Sr$_3$CrF$_8$ (strontium chromium fluoride) (Pmmm) | r2SCAN+U | formation energy -3.78 eV per atom
WMo2O6 (P42/mnm), (110) surface, ending in O over 2 O, from the bulk band edges | HSE | surface ionization energy 5.98 eV
black elemental phosphorus | r2SCAN + SOC (remark: The undoped crystal's own electrons and holes change the coefficient by 10 μV/K or more up to 10¹⁹ per cm³ at 300 K, up to 10¹⁹ at 600 K and up to 10²⁰ at 900 K, and the second set's often at heavier doping and lower temperature too. Those values, of which some even have their sign reversed, hang on the gap, and on giving electrons and holes the same relaxation time. r2SCAN can close a real gap. HSE06 gives these bands a gap of 0.41 eV) | undoped carriers of each sign (300 K) 1.8e+18 per cm³ | undoped carriers of each sign (600 K) 7.9e+18 per cm³ | undoped carriers of each sign (900 K) 2.1e+19 per cm³
LaY$_2$S$_4$ (lanthanum yttrium sulfide) (Cmcm) | r²SCAN | elastic constant (C11) 148 GPa | elastic constant (C12) 58.6 GPa | elastic constant (C13) 47.6 GPa | elastic constant (C22) 117 GPa | elastic constant (C23) 57.1 GPa | elastic constant (C33) 117 GPa
ScPt$_5$Ge (scandium platinum germanide) (P4/mmm) | r²SCAN | computed band gap with spin-orbit coupling 0.00 eV
monoclinic digallium trisulfide, hole-type charge carriers | r2SCAN + SOC | Seebeck coefficient at 600 K (doping 1e+18 per cm³) 714 μV/K | Seebeck coefficient at 600 K (doping 1e+19 per cm³) 516 μV/K | Seebeck coefficient at 600 K (doping 1e+20 per cm³) 320 μV/K | Seebeck coefficient at 600 K (doping 1e+21 per cm³) 134 μV/K
Li-Mg-Pt-In compound Li$_4$MgPt$_2$In (P-4m2) | r²SCAN | resistivity times mean free path along worst axis 16.7 ×10⁻¹⁶ Ω m²
langasite-type Ba$_3$O$_{14}$P$_2$TeZn$_3$, temperature: 300 | HSE | lattice thermal conductivity in its best direction at 300 K by the Boltzmann equation in HSE06 2.16 W/(m K) | mean lattice thermal conductivity with one isotope of each element at 300 K by the Boltzmann equation in HSE06 1.56 W/(m K) | share of the heat-carrying phonons' scattering that is by four-phonon collisions at 300 K by the Boltzmann equation in HSE06 14.6 % | free path beyond which half of the heat is carried at 300 K by the Boltzmann equation in HSE06 26.3 nm | lattice thermal conductivity along a at 300 K by the Boltzmann equation in HSE06 1.24 W/(m K) | lattice thermal conductivity along b at 300 K by the Boltzmann equation in HSE06 1.24 W/(m K)
ordered SnPtS$_3$Te$_{0.5}$Se$_{0.5}$ (Cm) | rVV10 (remark: doubtful: it relaxed to a cell whose proportions differ from the given one's by over 8%) | computed band gap 0.00 eV
La$_2$NbO$_5$ (lanthanum niobium oxide) (I4/m) | r²SCAN | bulk over shear modulus 2.33 | longitudinal sound speed 5.81 km/s | transverse sound speed 3.03 km/s | mean sound speed 3.39 km/s | Debye temperature 404 K | minimum lattice thermal conductivity 1.1 W/(m K)
Mn4Co2GaSi (P-4m2) | MS-PBEl (remark: doubtful) | computed band gap 0.00 eV
AgScO$_2$ (0001)/BaMoO$_4$ (001) heterojunction | r2SCAN+rVV10 with HSE06 band edges | valence offset (film less substrate) 3.51 eV | conduction offset (film less substrate) 1.51 eV
Na$_2$Sr$_3$PbO$_6$ (sodium strontium lead oxide) (C2/m) | r²SCAN | energy above hull 56 meV/atom | cohesive energy 4.46 eV/atom | density 5.62 g/cm³ | formation energy with spin-orbit coupling -2.159 eV/atom
Ta$_3$Se$_4$ (tantalum selenide) (P6$_3$/m), (0001) surface, slab thickness = 8.5 Å | HSE | density of states within about 0.2 eV of the Fermi level 0.438 states/eV per atom
RbErZnTe$_3$ (rubidium erbium zinc telluride) (Cmcm) | r2SCAN and r2SCAN+rVV10 | highest polar longitudinal frequency 198 cm-1
amorphous In$_2$O$_3$-GeO$_2$-ZrO$_2$ (36 mol% GeO$_2$ and 20.1 mol% ZrO$_2$, balance In$_2$O$_3$) | r2SCAN+rVV10 (remark: a learned potential made the glass) | harmonic heat capacity (500 K) 0.470 J/(g K) | harmonic heat capacity (600 K) 0.485 J/(g K)
strontium zinc oxysulfide (SrZnOS) (Cmc2$_1$) | r²SCAN (remark: signs depend on the cell's orientation) | second-harmonic coefficient (d33) 2.24 pm/V | second-harmonic coefficient (d31) -0.94 pm/V | second-harmonic coefficient (d32) -0.29 pm/V
Ni$_{12}$GaGe$_3$ (nickel gallium germanide) (P4/mmm) | r2SCAN + SOC | spin magnetisation 0.11 T
NaTlBe$_2$F$_6$ (sodium thallium beryllium fluoride) (C2/c) | r²SCAN | energy above hull 17 meV/atom | cohesive energy 4.71 eV/atom | density 4.60 g/cm³ | formation energy with spin-orbit coupling -3.083 eV/atom
SrNiRhGe$_2$ (strontium nickel rhodium germanide) (P4/nmm) | r²SCAN | states at the Fermi level 0.41 per eV per atom
Hf2Co (I4/mcm), no spin | r²SCAN | density 12.95 g/cm³ | cohesive energy 6.02 eV/atom | states at Fermi level 0.968 per eV per atom
LiCaUN3 (P21/m) | r²SCAN | electron mass (at 16° from the normal to the bc plane) 13 m_e | electron mass (along b) 13 m_e | electron mass (at 16° from c) 27 m_e
AlIn$_2$MgSb$_3$Te (P1) | r2SCAN+rVV10 | formation energy -0.33 eV per atom
chromatite (calcium chromate(VI)), (100) surface, on: cation | r2SCAN+U | adsorption energy of H2O on a metal or metalloid ion -0.68 eV | adsorption energy of NH3 on a metal or metalloid ion -0.75 eV | adsorption energy of H2O on a metal or metalloid ion less that of NH3 0.07 eV
Cu4Ga4Se7Te (P3m1) | vdW-DF-cx | density of states within about 0.4 eV of the Fermi level 0.535 states/eV per atom
RbMnTiCl6 (C2/c, #15) | r2SCAN+U+rVV10 | magnetic moment 0.67 μB per atom
KSrTaS4 (P21/m) | r2SCAN+rVV10 | computed least direct gap 2.77 eV | computed band gap with spin-orbit coupling 2.77 eV
Cl$_2$F$_4$K$_2$Rh (I4/mmm) | r²SCAN | field gradient Vzz (K) 1.52 ×10²¹ V/m² | field gradient's asymmetry (K) 0.00 | quadrupole coupling size (K) 2.22 MHz | highest NQR line (K) 1.11 MHz | field gradient Vzz (Rh) -25.6 ×10²¹ V/m² | field gradient's asymmetry (Rh) 0.00
cesium hexabromouranate(V) (CsUBr$_6$) (R-3m) | r2SCAN+U | electron mass (in the ab plane) 6.8 m_e | electron mass (along c) 3.4 m_e
ErCuPb (P63mc) | r²SCAN | interband ε2 (3 eV) 13 | interband ε2 (5 eV) 9.6
La2Rh4AuGe3 (P-4m2) | r²SCAN | interband ε2 (0.5 eV) 71 | interband ε2 (0.75 eV) 44 | interband ε2 (1 eV) 37 | interband ε2 (1.25 eV) 30 | interband ε2 (1.5 eV) 23 | interband ε2 (2 eV) 18
amorphous (TeO$_2$)$_{0.701}$(WO$_3$)$_{0.249}$(ZrO$_2$)$_{0.05}$ | r2SCAN+rVV10 (remark: a learned potential made the glass) | harmonic heat capacity (500 K) 0.411 J/(g K) | harmonic heat capacity (600 K) 0.424 J/(g K)